Calculated properties

## CrB-type VB [Cmcm], dilute Co solute
r2SCAN meta-GGA results
remark: it replaces V
dissolution energy at saturation: 1.01 eV
solute relaxation volume: -1.3 Å³ per solute atom
magnetic moment of the solute atom: 1.5 Bohr magnetons

## Hf₃Al₃N [#227], cobalt dissolved at low concentration
r2SCAN meta-GGA results
remark: it replaces Al
dissolution energy at saturation: -0.90 eV
solute relaxation volume: -6.6 Å³ per solute atom